Computed values

* AgPdAuO4 [Imma]: r2SCAN K_0 123 GPa